DFT results

r²SCAN run on monoclinic AlPd₂Zr₂ (C2/c) finished: states at the Fermi level per eV per atom of its element (Zr 4d) = 1.23, states at the Fermi level per eV per atom of its element (Pd 4d) = 0.22, states at the Fermi level per eV per atom of its element (Al 3p) = 0.46
r²SCAN run on monoclinic AuLaSi₃ (P2/m) finished: states at the Fermi level per eV per atom of its element (La 5d) = 0.35, states at the Fermi level per eV per atom of its element (La 4f) = 0.075, states at the Fermi level per eV per atom of its element (Au 5d) = 0.055, states at the Fermi level per eV per atom of its element (Si 3p) = 0.15
r²SCAN run on rhombohedral Au₄HgP₁₀ (R3m) finished: states at the Fermi level per eV per atom of its element (Au 5d) = 0.35, states at the Fermi level per eV per atom of its element (Hg 5d) = 0.079, states at the Fermi level per eV per atom of its element (P 3p) = 0.39
r²SCAN run on orthorhombic LaPdZn₄ (Pmma) finished: states at the Fermi level per eV per atom of its element (La 5d) = 1.26, states at the Fermi level per eV per atom of its element (La 4f) = 0.14, states at the Fermi level per eV per atom of its element (Pd 4d) = 0.13, states at the Fermi level per eV per atom of its element (Zn 3d) = 0.009
r²SCAN run on tetragonal MgNTiY₂ (P4/mmm) finished: states at the Fermi level per eV per atom of its element (Y 4d) = 0.76, states at the Fermi level per eV per atom of its element (Ti 3d) = 1.07, states at the Fermi level per eV per atom of its element (N 2p) = 0.037
r²SCAN run on monoclinic GaIr₃La₆ (P2₁/m) finished: states at the Fermi level per eV per atom of its element (La 5d) = 0.61, states at the Fermi level per eV per atom of its element (La 4f) = 0.061, states at the Fermi level per eV per atom of its element (Ir 5d) = 0.094, states at the Fermi level per eV per atom of its element (Ga 4s) = 0.017, states at the Fermi level per eV per atom of its element (Ga 4p) = 0.65
r²SCAN run on tetragonal InSe (I4/mmm) finished: states at the Fermi level per eV per atom of its element (In 5s) = 0.029, states at the Fermi level per eV per atom of its element (In 5p) = 0.008, states at the Fermi level per eV per atom of its element (Se 4p) = 0.040
r²SCAN run on orthorhombic CuIn₄PtSr₂ (Amm2) finished: states at the Fermi level per eV per atom of its element (Sr 4d) = 0.36, states at the Fermi level per eV per atom of its element (Pt 5d) = 0.19, states at the Fermi level per eV per atom of its element (Cu 3d) = 0.077, states at the Fermi level per eV per atom of its element (In 5s) = 0.067, states at the Fermi level per eV per atom of its element (In 5p) = 0.41
r²SCAN run on orthorhombic GaGe₂In₂RhSc₃ (Amm2) finished: states at the Fermi level per eV per atom of its element (Sc 3d) = 0.60, states at the Fermi level per eV per atom of its element (Rh 4d) = 0.22, states at the Fermi level per eV per atom of its element (In 5s) = 0.011, states at the Fermi level per eV per atom of its element (In 5p) = 0.16, states at the Fermi level per eV per atom of its element (Ga 4s) = 0.014, states at the Fermi level per eV per atom of its element (Ga 4p) = 0.13
r²SCAN run on Ba2MgRh2 (Immm) finished: states at the Fermi level per eV per atom of its element (Ba 5d) = 0.32, states at the Fermi level per eV per atom of its element (Rh 4d) = 0.24
r²SCAN run on Ag5SeF2 (Cm) finished: states at the Fermi level per eV per atom of its element (Ag 4d) = 0.047, states at the Fermi level per eV per atom of its element (Se 4p) = 0.45, states at the Fermi level per eV per atom of its element (F 2p) = 0.056
r2SCAN+rVV10 run on monoclinic RuSe₂ (C2/m) finished: states at the Fermi level per eV per atom of its element (Ru 4d) = 0.051, states at the Fermi level per eV per atom of its element (Se 4p) = 0.037
r²SCAN run on Y2Co2AlSn3 (Cm) finished: states at the Fermi level per eV per atom of its element (Y 4d) = 0.31, states at the Fermi level per eV per atom of its element (Co 3d) = 0.46, states at the Fermi level per eV per atom of its element (Al 3p) = 0.12, states at the Fermi level per eV per atom of its element (Sn 5s) = 0.017, states at the Fermi level per eV per atom of its element (Sn 5p) = 0.15
r²SCAN run on tetragonal Rh₄Si₂Zn (P4/mmm) finished: states at the Fermi level per eV per atom of its element (Rh 4d) = 0.38, states at the Fermi level per eV per atom of its element (Zn 3d) = 0.013, states at the Fermi level per eV per atom of its element (Si 3p) = 0.16
r²SCAN run on La3Zn4Sn4 (Immm) finished: states at the Fermi level per eV per atom of its element (La 5d) = 0.78, states at the Fermi level per eV per atom of its element (La 4f) = 0.074, states at the Fermi level per eV per atom of its element (Zn 3d) = 0.008, states at the Fermi level per eV per atom of its element (Sn 5s) = 0.011, states at the Fermi level per eV per atom of its element (Sn 5p) = 0.15
r²SCAN run on monoclinic Al₂FeSc₈ (C2/m) finished: states at the Fermi level per eV per atom of its element (Sc 3d) = 0.75, states at the Fermi level per eV per atom of its element (Fe 3d) = 0.36, states at the Fermi level per eV per atom of its element (Al 3p) = 0.25
r²SCAN run on tetragonal Ga₂ScSr (P4/mmm) finished: states at the Fermi level per eV per atom of its element (Sr 4d) = 0.34, states at the Fermi level per eV per atom of its element (Sc 3d) = 0.73, states at the Fermi level per eV per atom of its element (Ga 4s) = 0.057, states at the Fermi level per eV per atom of its element (Ga 4p) = 0.36
r²SCAN run on LaZnGe (P-6m2) finished: states at the Fermi level per eV per atom of its element (La 5d) = 1.25, states at the Fermi level per eV per atom of its element (La 4f) = 0.066, states at the Fermi level per eV per atom of its element (Zn 3d) = 0.015, states at the Fermi level per eV per atom of its element (Ge 4s) = 0.006, states at the Fermi level per eV per atom of its element (Ge 4p) = 0.11
r²SCAN run on tetragonal MgRh₂Zr₂ (P4/mbm) finished: states at the Fermi level per eV per atom of its element (Zr 4d) = 1.18, states at the Fermi level per eV per atom of its element (Rh 4d) = 0.40
r²SCAN run on CeCoSb2 (P4/nmm) finished: states at the Fermi level per eV per atom of its element (Ce 5d) = 0.40, states at the Fermi level per eV per atom of its element (Ce 4f) = 2.39, states at the Fermi level per eV per atom of its element (Co 3d) = 0.85, states at the Fermi level per eV per atom of its element (Sb 5s) = 0.026, states at the Fermi level per eV per atom of its element (Sb 5p) = 0.30
r²SCAN run on Sr3Au3In8 (Immm) finished: states at the Fermi level per eV per atom of its element (Sr 4d) = 0.44, states at the Fermi level per eV per atom of its element (Au 5d) = 0.072, states at the Fermi level per eV per atom of its element (In 5s) = 0.067, states at the Fermi level per eV per atom of its element (In 5p) = 0.30
r²SCAN run on tetragonal AuHfZr₂ (P4mm) finished: states at the Fermi level per eV per atom of its element (Hf 5d) = 0.64, states at the Fermi level per eV per atom of its element (Zr 4d) = 0.66, states at the Fermi level per eV per atom of its element (Au 5d) = 0.049
r²SCAN run on monoclinic Ce₂N₂PuTe₂ (C2/m) finished: states at the Fermi level per eV per atom of its element (Te 5p) = 0.038
r2SCAN+U run on monoclinic Ac₂CoO₆Rh (P2₁/c) finished: states at the Fermi level per eV per atom of its element (Co 3d) = 0.14, states at the Fermi level per eV per atom of its element (Rh 4d) = 0.88, states at the Fermi level per eV per atom of its element (Ac 6d) = 0.026, states at the Fermi level per eV per atom of its element (Ac 5f) = 0.010, states at the Fermi level per eV per atom of its element (O 2p) = 0.11